Computed values

Calculations on Na<sub>2</sub>In<sub>2</sub>GeS<sub>6</sub> (space group I-42d) with r2SCAN+rVV10 yield a ρ of 3.14 g/cm³, an energy relative to competing phases of 48 meV per atom and a cohesive energy of 3.61 eV atom⁻¹. Measurements on Na2In2GeS6 (monoclinic, Cc) find a density of 3.256 g/cm³ (from X-ray cell).
With LDA, we obtain for cubic strontium difluoride (space group Fm-3m) (at 12 GPa) a wavenumber of the lowest-lying optical phonon at the Brillouin zone centre (negative if imaginary) of 305.2 cm⁻¹.